AuYS2 [No. 166] by r2SCAN+rVV10 (remark: has imaginary modes; without LO-TO splitting) -> top optical phonon 409 cm-1
TaCu [P4/nmm] by HSE06 (remark: without LO-TO splitting) -> top optical phonon 202 cm-1
AuPd6Pt [No. 225] by PBEsol (remark: without LO-TO splitting) -> top optical phonon 228 cm-1
Ta2Sr4O9 [No. 165] by r2SCAN (remark: without LO-TO splitting) -> top optical phonon 758 cm-1
CdAu3Sc4 [No. 166], at 3 GPa by MACE-MPA-0 (machine-learned potential) (remark: without LO-TO splitting) -> top optical phonon 195 cm-1
Ni3Co5 [No. 119] by MACE-MPA-0 (machine-learned potential) (remark: without LO-TO splitting) -> top optical phonon 249 cm-1
Hg2Cd3S4Te [No. 44], (100) in-plane biaxial strain of +1.5% by Stillinger-Weber (force field) (remark: without LO-TO splitting) -> top optical phonon 366 cm-1
Mo2Co4NbTa [No. 115] by PET-OMat-S (machine-learned potential) (remark: without LO-TO splitting) -> top optical phonon 233 cm-1